r2SCAN run on Zr3NiIr2Ga3 (space group P-62m) finished: reflectance trough wavelength = 560 nm, reflectance at the dip minimum = 48 %
r2SCAN+U run on cobalt(II) chromate (CoCrO4) (space group I4_1md, No. 109) finished: reflectance trough wavelength = 600 nm, reflectance at the dip minimum = 16 %
r2SCAN+U run on Sr2FeRhO6 (space group R-3, No. 148) finished: reflectance trough wavelength = 500 nm, reflectance at the dip minimum = 16 %
r2SCAN run on ReBe2 (space group P63/mmc) finished: reflectance trough wavelength = 440 nm, reflectance at the dip minimum = 50 %
r2SCAN run on YSc5Pt6 (space group Cmmm, No. 65) finished: reflectance trough wavelength = 420 nm, reflectance at the dip minimum = 16 %
r2SCAN run on La7Pt5 (space group C2/m) finished: reflectance trough wavelength = 420 nm, reflectance at the dip minimum = 24 %
r2SCAN run on Mo2RhIr5 (space group Amm2, No. 38) finished: reflectance trough wavelength = 740 nm, reflectance at the dip minimum = 60 %
r2SCAN run on Sr2Gd2Ge2O (space group I4/mmm) finished: reflectance trough wavelength = 580 nm, reflectance at the dip minimum = 34 %